Calculated properties

Within r2SCAN meta-GGA, BaMg$_{2}$AgAu$_{4}$ (space group No. 166) is found to have a CIELAB lightness L* of 87, an a* coordinate in CIELAB color space of -1, a colour coordinate b* of 1 and a chroma (C*$_{ab}$) of 1.